compound, space group, system, theory, remark, result
monoclinic CaAu2In2, P2_1/m, -, r2SCAN, -, plasma energy ħω_p 4.25 eV; rms electron group velocity at E_F 7.56 ×10⁵ m/s; ρ_0λ product 21.8 ×10⁻¹⁶ Ω m²; minimum plasma frequency 3.23 eV; ħω_p (max) 5.02 eV; product of resistivity and electron mean free path along the most favourable axis 17.1 ×10⁻¹⁶ Ω m²
monoclinic W10O29, P2/m, +1.2% shear strain between [001] and [010], r2SCAN, "doubtful: the cells may differ in a second way, such as a distortion that only some of them made, so their differences needn't come from the stated change", E_strained − E_unstrained -0.175 meV/atom
Pb7O4(BO3)Br3, C2/c, -, r2SCAN0, -, computed band-gap energy 3.85 eV
rhombohedral C12H24Br2N6S3Zn, R3, -, r2SCAN+rVV10, -, incompressibility 16 GPa
trigonal Li2PaF6, P-31m, -, HSE06, -, magnitude of the largest Pa magnetic moment within atomic spheres 0.80 μB
orthorhombic BaYAg10, Pmmm, -, r2SCAN, -, DOS(E_F) 0.47 per eV per atom
hexagonal LaSeF(10-10) with a tetragonal TiAl(110) overlayer, -, -, r2SCAN+rVV10, this method failed a lab check: work of separation, work of separation 0.89 J/m^2
orthorhombic Ba2Sn3Sb6, Pnma, -, r2SCAN+rVV10, -, Bader volume averaged over Ba sites 29.0 Å³; Bader volume averaged over Sn sites 30.1 Å³; Bader volume averaged over Sb sites 37.0 Å³